DFT results

crystal  space group  system  functional  remark  result
Na4Ag2BrCl5  Cmmm  -  r2SCAN+D3(BJ)-ATM  doubtful: it includes the strain energy of another functional's geometry  energy relative to the composition-weighted average of Na2AgCl3 and Na2AgBr3 in their I4/mmm forms -3.208 meV atom⁻¹
Ga4As2O9  P-4n2  -  r2SCAN  -  net magnetization 0.00 μB per atom
ZnCoMnF6  P-31c  -  r2SCAN+U  -  mn* parallel to the (001) plane 0.54 m_0; electron effective mass along c 0.61 m_0
C16H22Cl2N2O6PdS2  P-1  -  HSE06  -  calculated minimum vertical gap between the valence and conduction bands 3.90 eV; calculated band gap including spin-orbit coupling 3.72 eV
ZnCN2  I-42d  N_i  r2SCAN with HSE06 band edges  -  transition level (+1/-1) above Ev 2.44 eV; transition level (+1/-1) below Ec 2.46 eV; transition level (-1/-3) above Ev 3.47 eV; transition level (-1/-3) below Ec 1.43 eV
Hf2NiAs  P21/m  -  r2SCAN  -  ε′(633 nm) 3.7; Im(ε) at 633 nm 15
CdSnS2  Amm2  -  r2SCAN+rVV10  without LO-TO splitting  maximum zone-center phonon frequency (no LO-TO splitting) 219 1/cm
MgZrCu  P4/nmm  in the MgZrAg lattice  PBEsol  -  intrinsic resistivity at 300 K 21.1 μΩ-cm